Computed values

rhombohedral Mg2CdZn4O7 (space group R3m) by DFT-PBEsol => volume of the conventional unit cell (hexagonal axes, 42 atoms) 521.5 Å³, volume per atom 12.42 Å³